Computed values

At the HSE06 level, CsHSi$_{2}$O$_{5}$(011) (Pnma, no. 62) (outermost layer half a plane of H, subsurface O, from the bulk band edges) shows a surface electron affinity of 0.58 eV.

According to HSE06, C$_{3}$H$_{12}$Li$_{2}$N$_{6}$O$_{7}$S(001) (C2/c, no. 15) (outermost layer half a plane of H, subsurface half a plane of H, HON, H, N, Li, H$_{2}$O, C$_{3}$O$_{3}$N$_{2}$S, H$_{2}$O, Li, N, H, HON and 2 H, from the bulk band edges) has a surface electron affinity of -0.06 eV.

According to r2SCAN, delafossite copper scandium oxide(11$\bar{2}$0) (R$\bar{3}$m, no. 166) (outermost layer CuScO$_{2}$, subsurface CuScO$_{2}$, from the bulk band edges) has a surface electron affinity of 1.73 eV.

According to r2SCAN, the (0001) surface of Ba2La3Si3O12F (P63/m) (ending in half a plane of Ba over 3 O, La3Si3O6F, 3 O, 2 Ba and 3 O, from the bulk band edges) has a surface electron affinity of 0.34 eV.